According to r²SCAN, MnBe2 [P6_3/mmc] has a cell volume of 112.2 Å³ and a number of formula units Z of 4.

At the r2SCAN0 level, wurtzite BeO [P63mc] shows a conventional cell volume (4 atoms) of 26.92 Å³.

At the r²SCAN level, Pd4Se [P-42_1c] shows a volume of the unit cell of 158.7 Å³ and a number of atoms in the cell of 10.

At the GGA-PBEsol level, YZnPb [F-43m] shows a volume of the conventional unit cell of 293.2 Å³ and a number of formula units Z of 4.

According to PET-OMat-S (machine-learned potential), ZnSiCS [P3m1] has a cell volume V (4 atoms) of 56.96 Å³.

At the GFN1-xTB (tight binding) level, C3Si7 [Imm2] (remark: doubtful: it relaxed to a cell whose proportions differ from the given one's by over 8%) shows a volume of the unit cell of 299.5 Å³ and a number of formula units Z of 2.

According to SevenNet-l3i5 (machine-learned potential), Zr2Ge [P-62m] has a cell volume V (9 atoms) of 184.6 Å³ and a volume per atom of 20.51 Å³.

At the HSE06+D3(BJ) level, C20H8S2 [P2_1/c] shows a volume of the unit cell (60 atoms) of 630.7 Å³ and a volume per atom of 10.51 Å³.